When GeBi4Te7 [#164] is calculated with rev-vdW-DF2, the volume of the unit cell is 400.2 Å³, the number of formula units Z is 1 and the volume per atom is 33.35 Å³.
We ran PET-MAD-S 1.6 (machine-learned potential) on the gold germanide Au5Ge [#12] (remark: doubtful) and found that its volume of the unit cell (Z = 2) is 214.6 Å³.
When the barium aluminum selenide BaAl2Se4 [#66] is calculated with GGA-PBEsol, the volume of the unit cell (Z = 4) is 787.9 Å³.
We ran HISS+SOC on La2SiO2 [#139] and found that its volume of the unit cell is 223.0 Å³, its number of formula units Z is 2 and its volume per atom is 22.30 Å³.
When the hafnium vanadium tin sulfide HfVSnS6 [#146] is calculated with r2SCAN+D3(BJ), the volume of the unit cell (hexagonal axes, Z = 3) is 570.3 Å³ and the volume per atom is 21.12 Å³.
When Sn3Ge3Pb4 [#44] is calculated with GGA-PBE, the volume of the unit cell is 707.7 Å³ and the number of atoms in the cell is 20.
We ran RPBE on the europium zinc phosphide EuZn2P2 [#164] and found that its volume of the unit cell is 103.1 Å³ and its number of formula units Z is 1.
When MnFe5Ni2 [P4/mmm] is calculated with PET-OMat-S (machine-learned potential), the volume of the unit cell (Z = 2) is 182.1 Å³.
We ran PET-OMat-S (machine-learned potential) on Be (beryllium) [#194] and found that its volume of the unit cell (2 atoms) is 15.67 Å³.
When InTeI [P21/c] is calculated with r2SCAN+rVV10, the volume of the unit cell is 467.9 Å³ and the number of formula units Z is 4.
We ran PET-OMat-S (machine-learned potential) on tetragonal gadolinium orthoniobate and found that its volume of the unit cell is 318.0 Å³ and its number of atoms in the cell is 24.
When Ge4Te3Se [Pm-3m] is calculated with r2SCAN+rVV10, the volume of the unit cell is 201.6 Å³ and the number of formula units Z is 1.